First-principles data

r2SCAN with HSE06 band edges predicts that K vacancy in K2Zn(H2P2O7)2·2H2O (P-1) (in the growth that favours it most) (remark: further charges may be stable) has a defect formation energy E^f for a mid-gap Fermi level of 0.10 eV. r2SCAN+rVV10 with HSE06 band edges predicts that Mg on Dy's site in KDyS2 (R-3m) (in the growth that favours it most) has a defect formation energy E^f for a mid-gap Fermi level of 0.18 eV. r2SCAN with HSE06 band edges predicts that interstitial Cu in magnesite (MgCO3) (R-3c) (in the growth that favours it most) (remark: further charges may be stable) has a defect formation energy E^f for a mid-gap Fermi level of 4.26 eV. r2SCAN with HSE06 band edges predicts that nitrogen substituting for sulfur in wurtzite-stannite Cu2HgGeS4 (Wyckoff position 2a at (0, 0.71, 0.65), chemical potentials most favourable to the defect) has a defect formation energy E^f for a mid-gap Fermi level of 2.88 eV. r2SCAN with HSE06 band edges predicts that a phosphorus self-interstitial in In3AlP4 (P-43m, No. 215) (at the allowed chemical potentials that minimize its formation energy) has a defect formation energy E^f for a mid-gap Fermi level of 2.84 eV. r2SCAN+rVV10 with HSE06 band edges predicts that sulfur substituting for selenium in HfSe3 (P2_1/m, No. 11) (2e (0.74, 0.25, 0.45), under optimal growth conditions for forming this defect) has a defect formation energy E^f for a mid-gap Fermi level of 0.05 eV. r2SCAN with HSE06 band edges gives aluminum substituting for germanium in SrCu2GeS4 (P3_221, No. 154) (at the allowed chemical potentials that minimize its formation energy) a defect formation energy E^f for a mid-gap Fermi level of -0.11 eV. r2SCAN with HSE06 band edges gives P on Si's site in Bi2Si3O9 (P63/m) (in the growth that favours it most) a defect formation energy E^f for a mid-gap Fermi level of 0.42 eV. r2SCAN with HSE06 band edges gives magnesium substituting for indium in Cu2InAlS4 (I-42m, No. 121) (at the allowed chemical potentials that minimize its formation energy) a defect formation energy E^f for a mid-gap Fermi level of 0.07 eV. r2SCAN+rVV10 with HSE06 band edges predicts that niobium substituting for tin in CdSnSbP (Cc, No. 9) (at the allowed chemical potentials that minimize its formation energy) has a defect formation energy E^f for a mid-gap Fermi level of 2.64 eV. r2SCAN+rVV10 with HSE06 band edges gives Sr on Ag's site in AgCuInGaTe4 (I-4) (in the growth that favours it most) a defect formation energy E^f for a mid-gap Fermi level of 1.75 eV. r2SCAN with HSE06 band edges gives a hydrogen interstitial defect in LuBiO3 (Pnma, No. 62) (at the allowed chemical potentials that minimize its formation energy) a defect formation energy E^f for a mid-gap Fermi level of 0.93 eV. r2SCAN with HSE06 band edges predicts that aluminum substituting for zinc in cubic ZnS (at the allowed chemical potentials that minimize its formation energy) (remark: further charges may be stable) has a defect formation energy E^f for a mid-gap Fermi level of -0.31 eV. r2SCAN+rVV10 with HSE06 band edges gives nitrogen substituting for sulfur in Rb2S2 (P-62m, No. 189) (2e (0, 0, 0.32), under optimal growth conditions for forming this defect) a defect formation energy E^f for a mid-gap Fermi level of 3.34 eV. r2SCAN+rVV10 with HSE06 band edges predicts that a vacancy on the zinc sublattice in Cd2ZnSe3 (Imm2, No. 44) (at the allowed chemical potentials that minimize its formation energy) has a defect formation energy E^f for a mid-gap Fermi level of 1.53 eV. r2SCAN+rVV10 with HSE06 band edges gives silicon substituting for phosphorus in rock-salt LaP (Fm-3m, No. 225) (at the allowed chemical potentials that minimize its formation energy) a defect formation energy E^f for a mid-gap Fermi level of 1.06 eV.